{"compound": "MgIr4B4", "space_group": "P4_2/nmc, #137", "method": "r²SCAN", "mean Bader atomic volume of magnesium [Å^3]": 5.7, "mean Bader atomic volume of iridium [Å^3]": 17.5, "mean Bader atomic volume of boron [Å^3]": 7.0}